According to r2SCAN meta-GGA, F$_6$InTl$_3$ (Fm$\bar{3}$m) has a calculated minimum direct band gap with spin-orbit coupling of 2.76 eV.